Co3InSnS2 (R-3m) was studied in r2SCAN shifted to the HSE06 gap, where its refractive index at long wavelengths equals 5.17, its electronic permittivity equals 26.7, its refractive index at 589 nm equals 3.29, its birefringence at long wavelengths equals 1.493, its birefringence at 589 nm equals 0.212 and its onset of direct absorption at 1 per μm equals 0.84 eV. Within r2SCAN+U shifted to the HSE06 gap, Cr2PaSbO8 (#119) is found to have a refractive index at long wavelengths of 2.50, an electronic permittivity of 6.27, a refractive index at 589 nm of 2.76, a birefringence at long wavelengths of 0.308, a birefringence at 589 nm of 0.366 and an onset of direct absorption at 1 per μm of 1.69 eV. Within r2SCAN shifted to the HSE06 gap, AgGaGeO4 (#82) is found to have a refractive index at long wavelengths of 1.77, an electronic permittivity of 3.12, a refractive index at 589 nm of 1.80, a birefringence at long wavelengths of 0.026, a birefringence at 589 nm of 0.028 and a Abbe number of 30. Lu(OH)2Br (#62) was studied in r2SCAN+rVV10 shifted to the HSE06 gap, where its refractive index at long wavelengths equals 1.91, its electronic permittivity equals 3.65, its refractive index at 589 nm equals 1.94, its birefringence at long wavelengths equals 0.075, its birefringence at 589 nm equals 0.079 and its Abbe number equals 44. KLiICl (#156) was studied in r2SCAN+rVV10 shifted to the HSE06 gap, where its refractive index at long wavelengths equals 1.66, its electronic permittivity equals 2.77, its refractive index at 589 nm equals 1.69, its birefringence at long wavelengths equals 0.031, its birefringence at 589 nm equals 0.036 and its Abbe number equals 33. Within r2SCAN shifted to the HSE06 gap + spin-orbit coupling, PbYCuTe3 (#63) is found to have a refractive index at long wavelengths of 3.64, an electronic permittivity of 13.2, a refractive index at 589 nm of 4.40, a birefringence at long wavelengths of 0.306, a birefringence at 589 nm of 0.612 and an onset of direct absorption at 1 per μm of 1.40 eV. Within r2SCAN+U shifted to the HSE06 gap, CrZrF6 (#139) is found to have a refractive index at long wavelengths of 1.44, an electronic permittivity of 2.07, a refractive index at 589 nm of 1.45, a birefringence at long wavelengths of 0.016, a birefringence at 589 nm of 0.017 and a Abbe number of 52. SrGeO3 (#2) was studied in r2SCAN shifted to the HSE06 gap, where its refractive index at long wavelengths equals 1.72, its electronic permittivity equals 2.94, its refractive index at 589 nm equals 1.74, its birefringence at long wavelengths equals 0.014, its birefringence at 589 nm equals 0.013 and its Abbe number equals 51.